{"compound": "Ta2LaGe2", "space_group": "No. 139", "method": "DFT-r2SCAN", "cell volume V [Å³]": 207.0, "number of formula units Z": 2}
{"compound": "InAuMg2S4", "space_group": "No. 38", "method": "DFT-PBEsol", "volume of the conventional unit cell [Å³]": 366.9, "number of atoms in the cell": 16}
{"compound": "In2Ga2B2AsSb5", "space_group": "No. 25", "method": "PET-OMAD-S (machine-learned potential)", "cell volume (Z = 1) [Å³]": 302.8}
{"compound": "Mg5CdTeS2Se3", "space_group": "Pmm2", "method": "DFT-PBEsol", "unit cell volume [Å³]": 247.3, "number of formula units Z": 1}
{"compound": "Al7Cs2Sb5", "space_group": "No. 115", "method": "DFT-HSE06", "volume of the unit cell [Å³]": 446.6, "number of atoms in the cell": 14}
{"compound": "PbCoZrLi", "space_group": "No. 131", "method": "DFT-PBEsol", "volume of the unit cell [Å³]": 128.2, "number of atoms in the cell": 8}
{"compound": "Zr4CN3", "space_group": "No. 65", "method": "DFT-r2SCAN", "volume of the conventional unit cell (Z = 2) [Å³]": 197.2}
{"compound": "NiLa6Ca6Ge11", "space_group": "No. 11", "method": "DFT-r2SCAN", "unit-cell volume [Å³]": 1232, "number of atoms in the cell": 48, "volume per atom [Å³]": 25.66}
{"compound": "InKO2", "space_group": "No. 61", "method": "DFT-r2SCAN", "unit cell volume (64 atoms) [Å³]": 1126}
{"compound": "Al2GaC", "space_group": "No. 194", "method": "DFT-PBEsol", "unit cell volume [Å³]": 107.6, "number of formula units Z": 2, "volume per atom [Å³]": 13.45}
{"compound": "In7As2Sb5", "space_group": "No. 160", "method": "HISS+SOC", "unit cell volume (hexagonal axes, 42 atoms) [Å³]": 1363}
{"compound": "BiTlF4", "space_group": "No. 11", "method": "r2SCAN+rVV10", "unit cell volume (Z = 2) [Å³]": 190.4}
{"compound": "SnGaCo2", "space_group": "No. 123", "method": "SevenNet-0 (machine-learned potential)", "remark": "doubtful: it relaxed to a cell whose proportions differ from the given one's by over 8%", "volume of the unit cell [Å³]": 55.87, "number of formula units Z": 1}
{"compound": "LaKSSe", "space_group": "No. 160", "method": "DFT-HSE06", "unit cell volume (hexagonal axes) [Å³]": 369.5, "number of atoms in the cell": 12}
{"compound": "RuKO3", "space_group": "No. 148", "method": "r2SCAN+rVV10", "cell volume V (hexagonal axes) [Å³]": 429.0, "number of atoms in the cell": 30, "volume per atom [Å³]": 14.30}
{"compound": "Co4Ti3GeSi2", "space_group": "No. 156", "method": "DFT-r2SCAN", "cell volume V [Å³]": 131.1, "number of formula units Z": 1}
{"compound": "SnGe2C4Si", "space_group": "No. 121", "method": "DFT-r2SCAN", "unit cell volume [Å³]": 198.7, "number of formula units Z": 2, "volume per atom [Å³]": 12.42}
{"compound": "(C2H6OS)(CH2Cl2)", "space_group": "P-1", "method": "r2SCAN+rVV10", "unit cell volume (Z = 2) [Å³]": 342.0}
{"compound": "Ti3CuO", "space_group": "Cmcm", "method": "DFT-r2SCAN", "unit cell volume (Z = 4) [Å³]": 259.4, "volume per atom [Å³]": 12.97}
{"compound": "Ti4Zr4BiSb3", "space_group": "Amm2", "method": "SOGGA", "volume of the conventional unit cell [Å³]": 490.8, "number of atoms in the cell": 24}
{"compound": "Nb4ZrC2N3", "space_group": "No. 160", "method": "DFT-PBEsol", "conventional cell volume (hexagonal axes, Z = 3) [Å³]": 329.8, "volume per atom [Å³]": 10.99}
{"compound": "Pt2Ta2SiGe", "space_group": "No. 6", "method": "SOGGA", "unit-cell volume [Å³]": 92.33, "number of formula units Z": 1}
{"compound": "FeMn4As4", "space_group": "No. 87", "method": "DFT-r2SCAN", "volume of the conventional unit cell [Å³]": 302.6, "number of atoms in the cell": 18}
{"compound": "Zr3TeSe5", "space_group": "No. 157", "method": "r2SCAN+D3(BJ)", "unit cell volume (Z = 1) [Å³]": 240.1, "volume per atom [Å³]": 26.67}